Simulation summary

Calculations on Ga5InAs6 (P31m) with DFT-r2SCAN yield a mean atomic volume of 23.6 Å3/atom.

With DFT-r2SCAN, we obtain for ullmannite-type NiSbSe a magnitude of e²qQ/h at the Sb site of 395 MHz, a highest zero-field quadrupole resonance frequency of the Sb nuclei of 118 MHz, an EFG Vzz (Se) of 6.73 ×10²¹ V/m² and an asymmetry parameter of the electric field gradient at Se of 0.00.